Computed values

Compound & Space group & Functional & Result \\
\hline
C14 Laves phase Fe$_2$Ta & - & r²SCAN & unit-cell volume (Z = 4) 162.0 Å³ \\
GeLi$_2$Te$_3$ & Imm2 & PET-OMAD-S (machine-learned potential) & volume of the unit cell 352.9 Å³; number of formula units Z 2 \\
La3Ga2Si4 & C2/m & r²SCAN & volume of the unit cell 402.1 Å³; number of atoms in the cell 18; volume per atom 22.34 Å³ \\
Mo & Im-3m & EAM (force field) & conventional cell volume (2 atoms) 31.26 Å³; volume per atom 15.63 Å³ \\
Al$_7$O$_{12}$Sc & R3c & r²SCAN & volume of the conventional unit cell (hexagonal axes, Z = 6) 1067 Å³; volume per atom 8.890 Å³ \\
Ru$_2$VZr & P4/mmm & GGA-PBEsol & unit cell volume (Z = 1) 60.07 Å³ \\
AsNb$_2$P & Imm2 & PET-OMat-S (machine-learned potential) & unit-cell volume (8 atoms) 136.1 Å³ \\
Ag$_2$Li$_7$ & P$\bar{3}$1m & LDA & cell volume 143.0 Å³; number of formula units Z 1 \\
AlB7N8 & P3m1 & r²SCAN & volume of the unit cell 103.2 Å³; number of atoms in the cell 16 \\
In$_2$Mg$_2$Se$_5$ & P1 & r2SCAN+rVV10 & unit-cell volume 250.0 Å³; number of atoms in the cell 9; volume per atom 27.78 Å³ \\
Cu$_2$SiY & P6$_3$/mmc & OFR2 & volume of the conventional unit cell 129.7 Å³; number of atoms in the cell 8; volume per atom 16.21 Å³ \\
Lu$_2$MgSn$_2$ & I4/mmm & r²SCAN & volume of the conventional unit cell (Z = 4) 520.0 Å³; volume per atom 26.00 Å³ \\
GdHg$_4$LaRh$_2$ & Cmcm & PBE+U & conventional cell volume 742.4 Å³; number of atoms in the cell 32 \\
AgBiS$_2$ & R$\bar{3}$m & SevenNet-l3i5 (machine-learned potential) & volume of the unit cell (hexagonal axes, 12 atoms) 271.9 Å³; volume per atom 22.65 Å³ \\
Hf$_3$Ru$_4$Sc & Pmmm & r²SCAN & unit cell volume 133.7 Å³; number of atoms in the cell 8; volume per atom 16.71 Å³ \\
Li$_2$SeTeTl$_2$ & P4mm & r²SCAN & cell volume V 158.5 Å³; number of formula units Z 1 \\
BiScO3 & Pm-3m & GGA-PBEsol & conventional cell volume 65.34 Å³; number of formula units Z 1 \\
UNi2 & P63/mmc & GGA-PBEsol & volume of the conventional unit cell (12 atoms) 164.9 Å³ \\
Be$_4$NaP$_4$Sc & P$\bar{3}$m1 & r²SCAN & unit cell volume 151.5 Å³; number of formula units Z 1 \\
O$_4$RuY & P2$_1$/c & r²SCAN & unit cell volume 283.7 Å³; number of formula units Z 4; volume per atom 11.82 Å³ \\
AlIn$_2$N$_3$Ti$_6$ & C2/m & SevenNet-0 (machine-learned potential) & unit cell volume 338.8 Å³; number of atoms in the cell 24 \\
Ag$_2$Cu$_3$Pt & P$\bar{6}$m2 & MACE-MPA-0 (machine-learned potential) & volume of the unit cell 88.77 Å³; number of atoms in the cell 6; volume per atom 14.79 Å³ \\
cubic CdCl$_3$Cs & - & BLYP & volume of the unit cell (5 atoms) 160.4 Å³ \\
Cd$_2$InSnSr & Fmm2 & GGA-PBEsol & cell volume 535.8 Å³; number of atoms in the cell 20 \\